First-principles data

1. Na3MoO4 (space group Pmn21): harmonic phonons (r²SCAN+U, with PBEsol+U's Born charges) softest zone-centre optic mode frequency (r²SCAN+U, negative when imaginary) 90 cm⁻¹, max. phonon frequency at q = 0 (r2SCAN+U, without NAC) 810 cm⁻¹, minimum phonon frequency over cell-doubling q-points calculated with r2SCAN+U (negative values indicate imaginary modes) 53 cm⁻¹, largest imaginary phonon frequency (r2SCAN+U, reported as negative, 0 if none) 0 cm⁻¹, maximum phonon frequency ω_max calculated with r²SCAN+U 815 cm⁻¹, average phonon frequency (r2SCAN+U) 305 cm⁻¹
2. AlBO5Ti (space group Pnnm): r²SCAN+U, harmonic softest zone-centre optic mode frequency (r²SCAN+U, negative when imaginary) 117 cm⁻¹, max. phonon frequency at q = 0 (r2SCAN+U, without NAC) 1092 cm⁻¹, minimum phonon frequency over cell-doubling q-points calculated with r2SCAN+U (negative values indicate imaginary modes) 84 cm⁻¹, largest imaginary phonon frequency (r2SCAN+U, reported as negative, 0 if none) 0 cm⁻¹, maximum phonon frequency (r2SCAN+U) 1093 cm⁻¹, average phonon frequency (r2SCAN+U) 527 cm⁻¹